r2SCAN+D4 gives Te3SO12 (P-1, #2) a calculated band gap of 1.16 eV.